Calculated properties

InGaS2Se [Cmc21], -2.25% uniaxial strain along [010], other dimensions held; HSE06+D3(BJ); calculated smallest direct gap: 2.542 eV; energy relative to the unstrained cell: 1.991 meV/atom; uniaxial stress, positive in tension: -1.347 GPa
Ba3CaS4 [Cmmm]; AM05; calculated smallest direct gap: 2.122 eV